| Formula | Space group | Functional | K_0 [GPa] |
|---|---|---|---|
| hexagonal LiCdAlF6 | P6322 | r²SCAN+rVV10 | 89 |